CaSiB in P-6m2 by DFT (r2SCAN) => reflectance (450 nm) 28 %, reflectance (550 nm) 24 %, reflectance (633 nm) 25 %, reflectance (650 nm) 25 %
Ag$_5$Zn$_6$Al in C2/m by DFT (r2SCAN) => reflectance (450 nm) 76 %, reflectance (550 nm) 76 %, reflectance (633 nm) 76 %, reflectance (650 nm) 77 %
SrCu$_2$Al$_5$ in Immm by DFT (r2SCAN) => reflectance (450 nm) 65 %, reflectance (550 nm) 64 %, reflectance (633 nm) 58 %, reflectance (650 nm) 58 %
Y$_2$NiAuC in P4/mmm by DFT (r2SCAN) => reflectance (450 nm) 50 %, reflectance (550 nm) 44 %, reflectance (633 nm) 50 %, reflectance (650 nm) 51 %
Zr$_5$TiRh$_6$ in C2/m by DFT (r2SCAN) => reflectance (450 nm) 46 %, reflectance (550 nm) 52 %, reflectance (633 nm) 54 %, reflectance (650 nm) 54 %
Pd$_3$Zn$_2$In$_2$ in C2/m by DFT (r2SCAN) => reflectance (450 nm) 42 %, reflectance (550 nm) 53 %, reflectance (633 nm) 68 %, reflectance (650 nm) 71 %
MgNi$_2$Ga$_3$ in Cmcm by DFT (r2SCAN) => reflectance (450 nm) 48 %, reflectance (550 nm) 51 %, reflectance (633 nm) 56 %, reflectance (650 nm) 58 %
Ba$_3$PdAs$_4$ in Immm by r2SCAN+rVV10 => reflectance (450 nm) 39 %, reflectance (550 nm) 35 %, reflectance (633 nm) 36 %, reflectance (650 nm) 36 %
SrNi$_5$B$_2$ in Immm by DFT (r2SCAN) => reflectance (450 nm) 55 %, reflectance (550 nm) 59 %, reflectance (633 nm) 62 %, reflectance (650 nm) 62 %
Ca$_4$YSe$_5$ in I4/m by r2SCAN+rVV10 => reflectance (450 nm) 16 %, reflectance (550 nm) 12 %, reflectance (633 nm) 8 %, reflectance (650 nm) 7 %
Mg2RhIn in P63/mmc by DFT (r2SCAN) => reflectance (450 nm) 46 %, reflectance (550 nm) 57 %, reflectance (633 nm) 51 %, reflectance (650 nm) 51 %
CaMgGa in Pmmn by DFT (r2SCAN) => reflectance (450 nm) 58 %, reflectance (550 nm) 72 %, reflectance (633 nm) 68 %, reflectance (650 nm) 66 %
Y$_2$CoAl$_8$ in P4/mmm by DFT (r2SCAN) => reflectance (450 nm) 55 %, reflectance (550 nm) 56 %, reflectance (633 nm) 55 %, reflectance (650 nm) 54 %
Ti$_4$NbMn$_5$ in P4/mmm by DFT (r2SCAN) => reflectance (450 nm) 54 %, reflectance (550 nm) 51 %, reflectance (633 nm) 50 %, reflectance (650 nm) 50 %
PaTc$_2$Ga in P4/mmm by DFT (r2SCAN) => reflectance (450 nm) 54 %, reflectance (550 nm) 55 %, reflectance (633 nm) 51 %, reflectance (650 nm) 51 %
MgNi$_2$In$_4$ in R$\bar{3}$m by DFT (r2SCAN) => reflectance (450 nm) 63 %, reflectance (550 nm) 54 %, reflectance (633 nm) 58 %, reflectance (650 nm) 61 %